Simulation summary

Q: What does r2SCAN give for La2Rh3PdSn2 [P3m1, no. 156]?
A: The reflectance (450 nm) is 48 %, the reflectance (550 nm) is 50 %, the reflectance (633 nm) is 52 % and the reflectance (650 nm) is 52 %.

Task: estimate the r2SCAN result for NpRu2RhB2 [Cmmm, no. 65].
Answer: reflectance (450 nm) 48 %, reflectance (550 nm) 49 %, reflectance (633 nm) 55 % and reflectance (650 nm) 56 %